Formula & Space group & Functional & Remark & Result \\
\hline
DyUN2 & R-3m & r²SCAN & - & volume of the conventional unit cell (hexagonal axes, 12 atoms) 176.6 Å³; volume per atom 14.72 Å³ \\
HfI2O & Immm & r²SCAN & - & unit cell volume (8 atoms) 244.1 Å³ \\
Ga16N15P & Im-3m & r²SCANh & - & unit cell volume (64 atoms) 623.4 Å³ \\
lanthanum scandium indium oxide (La2ScInO6) & P21/c & MACE-MPA-0 (machine-learned potential) & - & volume of the conventional unit cell (20 atoms) 279.2 Å³; volume per atom 13.96 Å³ \\
iridium ruthenium nickel germanide (IrRu2NiGe2) & P-4m2 & GGA-PBE & - & cell volume 85.48 Å³; number of formula units Z 1 \\
Ti-Nb-Ir compound Ti5NbIr6 & Immm & r²SCAN+SOC & - & cell volume (Z = 2) 359.5 Å³; volume per atom 14.98 Å³ \\
barium manganese ruthenium fluoride (BaMn3RuF11) & P63 & r²SCAN & - & conventional cell volume (Z = 2) 452.2 Å³ \\
MgCdSn2P4 & I-4 & r²SCAN+rVV10 & - & unit cell volume 400.0 Å³; number of formula units Z 2 \\
double perovskite FeLa2MnO6 & P21/c & r²SCAN+U & - & unit cell volume (20 atoms) 245.2 Å³ \\
tungsten chromium silicide (WCr2Si6) & C222 & PET-OMat-S (machine-learned potential) & - & cell volume V (Z = 2) 225.9 Å³ \\
Ni-Fe compound Ni3Fe & I4/mmm & MS1 & - & cell volume 85.71 Å³; number of formula units Z 2 \\
Mg-Sc-Ti compound MgSc2Ti & P4/mmm & LDA & - & unit-cell volume (Z = 1) 81.62 Å³; volume per atom 20.40 Å³ \\
calcium aluminum lead oxide (Ca6AlPbO2) & Fm-3m & SG4 & - & unit cell volume 888.4 Å³; number of atoms in the cell 40; volume per atom 22.21 Å³ \\
CsRbGeCl3Br & Amm2 & GGA-PBEsol & - & unit cell volume 921.1 Å³; number of atoms in the cell 28; volume per atom 32.90 Å³ \\
AsGa4PSb2 & P-4m2 & LDA & - & volume of the unit cell 193.9 Å³; number of atoms in the cell 8 \\
hafnium zirconium nitride (HfZr4N) & P-1 & GGA-PBEsol & doubtful: it relaxed to a cell whose proportions differ from the given one's by over 8% & conventional cell volume (12 atoms) 230.8 Å³; volume per atom 19.24 Å³ \\
Pt-Au-Ag compound Pt2AuAg & C2/m & EAM (force field) & - & unit cell volume (8 atoms) 124.6 Å³; volume per atom 15.58 Å³ \\
Ta3S4 & P63/m & r²SCAN+rVV10 & - & volume of the conventional unit cell (Z = 2) 265.2 Å³ \\
strontium aluminum niobate & Fm-3m & r²SCAN & - & cell volume 472.3 Å³; number of formula units Z 4; volume per atom 11.81 Å³ \\
Ca-Cu-Ga compound CaCu2Ga & R-3m & OFR2 & - & conventional cell volume (hexagonal axes, Z = 3) 222.4 Å³; volume per atom 18.53 Å³ \\
stibnite (antimony trisulfide) & - & rev-vdW-DF2 & - & unit-cell volume 484.2 Å³; number of atoms in the cell 20 \\
Fe-Pd compound Fe6Pd & P-3m1 & r²SCAN & - & unit cell volume 88.76 Å³; number of atoms in the cell 7 \\
Ag-Al compound Ag5Al6 & Immm & GGA-PBEsol & - & volume of the conventional unit cell 369.8 Å³; number of atoms in the cell 22; volume per atom 16.81 Å³ \\
Ho-Ni-Al compound Ho2NiAl3 & R-3m & r²SCAN & - & volume of the unit cell (hexagonal axes) 331.0 Å³; number of formula units Z 3 \\